* YLuH2O2S2 [Pm], +2.4% biaxial strain in the (001) plane: DFT-PBEsol (remark: doubtful) refractive index at 193 nm 2.151
* YLuBiO2 [Cmmm], (1,1) superlattice: LAK refractive index at 193 nm 1.304, k (193 nm) 1.344